Calculated properties

r2SCAN+rVV10 shifted to the HSE06 gap gives Hg2SeBrCl (space group C2/m, No. 12) an index of refraction at 589 nm for light polarized 30° from the c-axis of 2.31, a refractive index at 589 nm in a direction 51° from the a axis of 2.52 and a b-axis refractive index at 589 nm of 2.74.
DFT-r2SCAN gives Cu2SnS3 (space group Cc) a wavelength of the dip in reflectivity of 530 nm and a reflectance at the dip minimum of 23 %.